| Formula | Space group | Functional | Result |
|---|---|---|---|
| YAu6Ga | C2/m | r²SCAN | unscreened free-carrier plasma energy ħω_p 4.88 eV; unscreened plasma energy (minimum over polarisation directions) 3.90 eV; energy of the lowest plasmon mode 11.58 eV; plasmonic quality factor −ε1/ε2 at 633 nm 0.70; solar absorptance αs (opaque) 32 %; T_vis of a 10 nm film 25 % |
| MgPtZn4 | F-43m | r²SCAN | unscreened free-carrier plasma energy ħω_p 2.16 eV; energy of the lowest plasmon mode 13.74 eV; interband threshold energy Eib 0.79 eV; solar absorptance αs (opaque) 43 %; T_vis of a 10 nm film 11 %; mean interband ε″ (800–2500 nm) 9.6 |